DFT results

the bands' velocities (r2SCAN, with PBEsol's spin-orbit correction) run on Bi3Y4Te3 (P4mm), spin-orbit: if heavy finished: ħω_p (r2SCAN, incl. any SOC correction) = 3.69 eV